Ag2BaP2 (I4/mmm); r2SCAN (remark: doubtful: two programs disagree under PBEsol); c-axis resistivity scaling figure of merit (ρ_0λ) 77.96 10⁻¹⁶ Ω m²
Ag3Br6Lu (R3); rSCAN (remark: doubtful: it includes the strain energy of another functional's geometry); formation energy from the elements -1.19 eV per atom
LaYbOs2Si2 (P4mm); r2SCAN; (ρλ)_max (worst transport axis) 22.3 ×10⁻¹⁶ Ω m²
C9H16N3O2P (P21); r2SCAN+rVV10; energy separation ΔE to the next valence band 0.00 eV